Calculated properties

crystal  symmetry  theory  remark  net magnetic moment per f.u. [μ_B]
CdCrF6  R-3  r2SCAN+rVV10  -  2.0
ScNi5  P6/mmm  DFT (r2SCAN)  -  1.87
MgAgFeF₆  P321, trigonal  PBE+U  another spin order may be lower  5.00
Ti₂Fe₂Co₂InSn  R3̄m, rhombohedral  DFT (r2SCAN)  -  0.00
Ba2ZnF6  Cmce  hybrid DFT (HSE06)  -  0.00
KMn₄AsS₃  Cmcm, orthorhombic  DFT (r2SCAN)  -  0.00
SrGeRuO5  C2/c  DFT (r2SCAN)  -  0.00
MgMnO₃  Cmcm, orthorhombic  hybrid DFT (HSE06)  not the ground state  3.0
NiFe  P2/m  DFT-PBE  another spin order may be lower  3.27
LiSrBi  Pnma, orthorhombic  HSEsol  -  0.00
alpha-FeF₃  -  DFT (r2SCAN)  not the ground state  5.0
VP₄  C2/c, monoclinic  DFT (r2SCAN)  -  0.00
BaSnSb₂S₆  P6₃/mmc, hexagonal  DFT (r2SCAN)  -  0.00
VSe₂  P3̄m1, trigonal  r2SCAN+rVV10  not the ground state  1.08
Cu₄B₉Se₉  P1̄, triclinic  DFT (r2SCAN)  -  0.00
CsFeI3  C2/m  DFT (r2SCAN)  another spin order may be lower  4.0